{"compound": "PdAuSe₂", "space_group": "#166", "method": "r2SCAN", "resistivity times mean free path along worst axis [×10⁻¹⁶ Ω m²]": 22.7}
{"compound": "Ca₄LaIn₅", "space_group": "#123", "method": "r2SCAN", "resistivity times mean free path along worst axis [×10⁻¹⁶ Ω m²]": 19.4}
{"compound": "ScZn₁₁Al", "space_group": "#12", "method": "r2SCAN", "resistivity times mean free path along worst axis [×10⁻¹⁶ Ω m²]": 18.2}
{"compound": "Ta₃WMo₂", "space_group": "#123", "method": "r2SCAN", "resistivity times mean free path along worst axis [×10⁻¹⁶ Ω m²]": 8.88}
{"compound": "V₂Pd₈Cu", "space_group": "#71", "method": "r2SCAN", "resistivity times mean free path along worst axis [×10⁻¹⁶ Ω m²]": 41.2}
{"compound": "Y₂CuSb₄", "space_group": "#115", "method": "r2SCAN+rVV10", "resistivity times mean free path along worst axis [×10⁻¹⁶ Ω m²]": 73.4}
{"compound": "La₂MgNi₃Ga₄", "space_group": "#115", "method": "r2SCAN", "resistivity times mean free path along worst axis [×10⁻¹⁶ Ω m²]": 39.9}
{"compound": "Sc8C2O", "space_group": "C2/m", "method": "r2SCAN", "resistivity times mean free path along worst axis [×10⁻¹⁶ Ω m²]": 225}
{"compound": "Np2MnIr3", "space_group": "R-3m", "method": "r2SCAN", "resistivity times mean free path along worst axis [×10⁻¹⁶ Ω m²]": 14.5, "spin polarisation of current [%]": -29}
{"compound": "ScZrRhAu", "space_group": "P4mm", "method": "r2SCAN", "resistivity times mean free path along worst axis [×10⁻¹⁶ Ω m²]": 18.7}
{"compound": "Y₃Ag₂Zn₉", "space_group": "#71", "method": "r2SCAN", "resistivity times mean free path along worst axis [×10⁻¹⁶ Ω m²]": 23.5}
{"compound": "Ni₃PtSi₄", "space_group": "#25", "method": "r2SCAN", "resistivity times mean free path along worst axis [×10⁻¹⁶ Ω m²]": 21.0}
{"compound": "Ca₂Ni₃CuSn₄", "space_group": "#115", "method": "r2SCAN", "resistivity times mean free path along worst axis [×10⁻¹⁶ Ω m²]": 23.3}
{"compound": "Y₅AuZn₂", "space_group": "#140", "method": "r2SCAN", "resistivity times mean free path along worst axis [×10⁻¹⁶ Ω m²]": 37.4}
{"compound": "K₃Zn₂O₄", "space_group": "#15", "method": "r2SCAN", "resistivity times mean free path along worst axis [×10⁻¹⁶ Ω m²]": 88.8, "spin polarisation of current [%]": -100}
{"compound": "ScPd₄Cu", "space_group": "#65", "method": "r2SCAN", "resistivity times mean free path along worst axis [×10⁻¹⁶ Ω m²]": 19.6}